Computed values

1. HgZn2S2Se [R3m], neutral zinc antisite on the mercury site, simulation box of 24 atoms: HSE computed widest gap in the density of states around E_F 1.278 eV, computed HOMO-LUMO gap 1.278 eV
2. LaSb3Se6 [P2_1/m]: r2SCAN+rVV10 electron mass parallel to the b-axis 0.20 m0, effective mass of electrons at an angle of 10° to [101] 0.41 m0, effective mass of electrons at an angle of 10° to [10−1] 3.1 m0
3. Ge6C [R3m]: GFN1-xTB (tight binding) DOS near E_F (about ±0.4 eV) 0.151 states/eV per atom
4. Ba2ZnN2 [I4/mmm]: a search for surface states (r2SCAN) computed energy depth to which empty surface states extend into the bandgap 0.00 eV, computed energy by which filled surface states extend into the bandgap 0.18 eV, computed energy range of the band gap covered by surface states 0.18 eV
5. La7Sc [Fm-3m]: r²SCAN ΔH_f 0.03 eV atom⁻¹
6. Ca3Cu2Si4 [C2/m]: r²SCAN atomic volume 20.2 Å3/atom
7. Ta2Cr3Ru [R-3m]: HSE computed energy gap 0.00 eV
8. TlSe-type In0.5Ga0.5Se: r2SCAN+rVV10 average Bader charge of In 0.63 e, average Bader charge of Ga 1.06 e, average Bader charge of Se -0.85 e
9. ScIrAl [Pnma]: r²SCAN Al NQCC (absolute value) 9.26 MHz, highest-frequency Al NQR line 2.76 MHz
10. PaFeSi [Cmcm]: r²SCAN interband ε_2 at 0.5 eV 38, interband ε_2 at 0.75 eV 64, interband ε_2 at 1 eV 42, interband ε_2 at 1.25 eV 29, interband ε_2 at 1.5 eV 27, interband ε_2 at 2 eV 25
11. V2WO7 [P2_1]: r2SCAN+U+rVV10 atomic volume 10.6 Å3/atom
12. Lu2OSeF2 [R-3m]: r2SCAN+rVV10 computed E_g (direct) 3.243 eV
13. TcIrAl3 [Cmcm]: r²SCAN net magnetization 0.00 Bohr magnetons per atom
14. SrZrN2 [R-3m]: HSE computed energy gap 1.16 eV
15. Er5Mg24 [I-43m]: r²SCAN free-carrier plasma frequency 2.78 eV, rms band velocity at the Fermi level 3.31 ×10⁵ m/s, product of resistivity and mean free path 24.7 ×10⁻¹⁶ Ω m²
16. KVBrCl6 [C2]: r2SCAN+rVV10 valence band effective density of states N_v at room temperature 3.2e+20 cm⁻³, energy separation to the next valence band of the same spin 0.56 eV, energy separation between the spin-up and spin-down valence-band maxima 0.62 eV